Calculated properties

According to DD-RSH-CAM, a Li substitutional on Si in 4H-carborundum (Wyckoff site 2a, x = 0, y = 0, z = 0) has an ε(0/+1) − E$_v$ of 0.46 eV, a donor ionization energy (0/+1) of 2.90 eV, an acceptor ionization energy (−1/0) of 1.35 eV, an E$_c$ − ε(−1/0) of 2.01 eV, an ε(−2/−1) − E$_v$ of 1.76 eV and an E$_c$ − ε(−2/−1) of 1.60 eV.

At the r2SCAN with HSE06 band edges level, Ho on Ga's site in GaAl3N4 (Pmn21) (remark: 4f levels left out) shows an ε(0/+1) − E$_v$ of 0.32 eV and a donor ionization energy (0/+1) of 4.64 eV.